Calculations on LaNiGa3 in I4mm with DFT-r2SCAN yield a critical temperature for superconductivity with Coulomb parameter μ* = 0.10 of 1.3 K and a critical temperature for superconductivity with Coulomb parameter μ* = 0.16 of 0.33 K.
With r²SCAN and r²SCAN+rVV10, we obtain for AuIn5Te8 in No. 5 a high-frequency dielectric constant of 10.4, a vibrational part of the static dielectric constant of 3.28, a refractive index of 3.23, a birefringence Δn of 0.079, a reflectance in the transparent region below the gap of 0.278 and an αel of 87.9 Å³ per formula unit.
With AK13, we obtain for ZnAl3AsTe4 in No. 1 a theoretical energy band gap of 2.63 eV.
Calculations on Y2MoO6 in I-42m with DFT-r2SCAN yield a ρ of 4.80 g cm⁻³, a decomposition energy (negative if stable) of 75 meV per atom and an atomisation energy per atom of 6.57 eV per atom.
With DFT-r2SCAN, we obtain for MoNiPt in No. 44 a color coordinate L* of 83, a redness (a*) of 1, a CIE b* of -2 and a C* (CIELAB color) of 2.
With r²SCAN+rVV10, we obtain for a (111) slab of Hg3Cd8FeTe12 in No. 1 (remark: may be polar) a surface energy σ of 0.41 J m-2.
Calculations on FrAs4O6Cl in No. 191 with r²SCAN+rVV10 yield a Fr phonon band center of 48 cm-1, an As phonon band center of 226 cm-1, an O phonon band center of 450 cm-1 and a Cl phonon band center of 77 cm-1.
Calculations on Mn3RhPt4 in Cmmm with DFT-r2SCAN yield a Mn 3d partial density of states at the Fermi level per eV per Mn atom of 0.26, a Rh 4d partial density of states at the Fermi level per eV per Rh atom of 1.29 and a Pt 5d partial density of states at the Fermi level per eV per Pt atom of 0.47.
Calculations on Ba2YS3 in No. 164 with r²SCAN+rVV10 yield a C_abs/V of a small sphere in water (400–700 nm) of 2.7 μm²/μm³ and a C_abs/V of a small sphere in water (700–1350 nm) of 33 μm²/μm³.
With DFT-r2SCAN, we obtain for SnIrS in No. 14 a Pugh ratio (K/G) of 1.79, a speed of sound (longitudinal) of 4.74 km/s, a transverse sound velocity of 2.69 km/s, a vm of 2.99 km/s, a Debye temperature θD of 333 K and a glass limit of κ_lat of 0.79 W/(m K).
Calculations on Tb3Fe5O12 in Ia-3d with DFT (LDA) (remark: 4f moments left out) yield a magnetic moment per atom of 0.25 μB/atom. In experiments on it, the saturation moment per atom is 0.91 μB (garnet, 0 K).
Calculations on Cs3BiSe3 in No. 198 with r²SCAN+rVV10 shifted to the HSE06 gap yield a lowest photon energy with direct absorption coefficient α_dir ≥ 10 μm⁻¹ of 2.96 eV, an α_dir(589 nm) of 0.00 per μm and an ideal solar cell efficiency for a 0.5 μm thick absorber with direct absorption only of 6.6 %.
Calculations on SrMg2Au4Zn in No. 166 with DFT-r2SCAN yield an unscreened Drude ħω_p of 4.92 eV, a smallest principal Drude plasma energy ħω_p of 3.39 eV, a localised surface plasmon Q factor (−ε1/ε2) for 633 nm light of 0.41, a percentage of solar radiation absorbed by an opaque slab of 30 %, a visible light transmittance of a 10 nm film of 19 % and a spectral width of the hyperbolic regime of 0.00 eV.
With DFT-HSE06, we obtain for interstitial F next to interstitial F in InGaZnO4 in P2/m (an ordered alloy) a metastable (0/1-) defect level above the top of the valence band of 2.13 eV, a metastable (0/1-) defect level below the bottom of the conduction band of 0.85 eV, a metastable (1-/2-) defect level above the top of the valence band of 1.76 eV and a metastable (1-/2-) defect level below the bottom of the conduction band of 1.22 eV.
Calculations on permingeatite (Cu3SbSe4) (T/K = 300) with DFT-r2SCAN yield an upper cut-off frequency enclosing 50% of the integrated spectral thermal conductivity κ(ω) of 33 cm-1 and an upper cut-off frequency enclosing 90% of the integrated spectral thermal conductivity κ(ω) of 82 cm-1.
Calculations on C20H12Br2N4O4 in No. 9 with PBEsol0 yield a theoretical energy band gap of 2.99 eV.
Calculations on O as an interstitial at the interface of NiGe(010) on Ge(001) (1.55×10¹⁴ per cm²) with DFT-r2SCAN (remark: another sort of site lies lower; the Fermi level reaches a band edge; an idealized interface; this method failed its lab check) yield a change in n-type Schottky barrier height (doped − undoped) of -0.04 eV.
Calculations on nitrogen-site phosphorus in spinel Sn3N4 in No. 227 (μi fixed by the host's decomposition phases) with r²SCAN with HSE06 band edges (remark: further charges may be stable) yield a defect formation energy ΔHD,q (q = +4, EF = EV) of -0.12 eV, a defect formation energy ΔHD,q (q = +1, EF = EV) of 3.00 eV and a defect formation energy ΔHD,q (q = 0, EF = EV) of 3.96 eV.
With DFT-r2SCAN, we obtain for Ru3IrO8 in No. 71 a reflectivity for light of wavelength 450 nm of 21 %, a reflectivity for light of wavelength 550 nm of 26 %, a reflectivity for light of wavelength 633 nm of 46 % and a reflectivity for light of wavelength 650 nm of 47 %.
Calculations on S on F's site in SrCaF4 in R-3m (site 6c at 0 0 0.13) with r²SCAN with HSE06 band edges (remark: further charges may be stable) yield a (3+/2+) defect level above the top of the valence band of 2.04 eV, a (3+/2+) defect level below the bottom of the conduction band of 7.00 eV, a (2+/1+) defect level above the top of the valence band of 2.76 eV, a (2+/1+) defect level below the bottom of the conduction band of 6.28 eV, a (1+/0) defect level above the top of the valence band of 3.79 eV and a (1+/0) defect level below the bottom of the conduction band of 5.25 eV.
Calculations on K4CoP2S8 in No. 2 with r²SCAN+rVV10 yield an AFM ordering temperature (TN) of 0.66 K, a mean-field ordering temperature of 1.7 K, a Curie–Weiss θ of -1.7 K, a spin-wave bandwidth of 0.87 meV and a speed of the fastest magnons of 0.71 km/s.
With DFT-r2SCAN, we obtain for Ti3Mo3Ge2Si in No. 189 (uniaxial strain ε = +1% along [0001]) a strain averaged over the two transverse directions of -0.261 %.
With DFT-r2SCAN, we obtain for Ba2Sb2O5 in No. 14 a root-mean-square displacement of Ba along one axis at 298 K of 0.101 angstrom, a root-mean-square displacement of Sb along one axis at 298 K of 0.091 angstrom and a root-mean-square displacement of O along one axis at 298 K of 0.126 angstrom.
Calculations on CaCO3 in No. 150 with DFT-r2SCAN yield a maximum thickness-shear electromechanical coupling coefficient k² of 2.6 %, a max. e31,f (clamped film) of 0.37 C/m2 and a largest energy harvesting figure of merit e31,f²/ε of 1.8 GPa.
With DFT-r2SCAN, we obtain for AgCuHgSiS4 in No. 82 a formation energy per atom of -0.47 eV per atom.
With DFT-r2SCAN, we obtain for Ag2InAl2 in P4/mbm a number of electrons in occupied 4d states per Ag atom of 9.7, a centre of gravity of the occupied Ag 4d states with respect to the Fermi energy of -5.66 eV, a number of electrons in occupied 5s states per In atom of 1.3, a centre of gravity of the occupied In 5s states with respect to the Fermi energy of -4.99 eV, a number of electrons in occupied 5p states per In atom of 1.9 and a centre of gravity of the occupied In 5p states with respect to the Fermi energy of -3.92 eV.
With DFT-HSE06, we obtain for C11H14O8 in No. 4 a theoretical lowest direct bandgap of 5.84 eV and a theoretical band gap with SOC of 5.84 eV.
With r²SCAN + SOC, we obtain for Sb4Se3S3 in P21/m (remark: The undoped crystal's own electrons and holes change the coefficient by 10 μV/K or more up to 10¹⁸ per cm³ at 900 K, and the second set's often at heavier doping and lower temperature too. Those values hang on the gap, and on giving electrons and holes the same relaxation time. r2SCAN usually makes a gap too narrow. HSE06 gives these bands a gap of 1.47 eV) an intrinsic conductivity per unit relaxation time (σ/τ) along the best-conducting principal axis at T = 600 K of 0.00031 ×10¹⁸ per Ω m s, an intrinsic conductivity per unit relaxation time (σ/τ) along the best-conducting principal axis at T = 900 K of 0.022 ×10¹⁸ per Ω m s, an undoped electrical conductivity normalised by relaxation time τ (second principal axis, 600 K) of 8.2e-05 ×10¹⁸ per Ω m s, an undoped electrical conductivity normalised by relaxation time τ (second principal axis, 900 K) of 0.0052 ×10¹⁸ per Ω m s, a relaxation-time-normalized conductivity at 600 K (undoped, third-highest principal value) of 3.5e-05 ×10¹⁸ per Ω m s and a relaxation-time-normalized conductivity at 900 K (undoped, third-highest principal value) of 0.0021 ×10¹⁸ per Ω m s.
Calculations on Sr8In2Si in No. 71 with DFT-r2SCAN yield a Sr 4d partial density of states at the Fermi level per eV per Sr atom of 0.25, an In 5s partial density of states at the Fermi level per eV per In atom of 0.013, an In 5p partial density of states at the Fermi level per eV per In atom of 0.10 and a Si 3p partial density of states at the Fermi level per eV per Si atom of 0.088.
Calculations on La6MgIn in No. 123 with DFT-r2SCAN yield a G-modulus of 16 GPa and a Young's modulus E of 42 GPa.
Calculations on Ti3Sb in Cmcm with DFT-r2SCAN yield a K0 of 119 GPa.
Calculations on a (10-10) slab of Sr5Mg in No. 155 (film 6.0 angstroms in thickness) with DFT-r2SCAN yield a workfunction of 2.52 eV.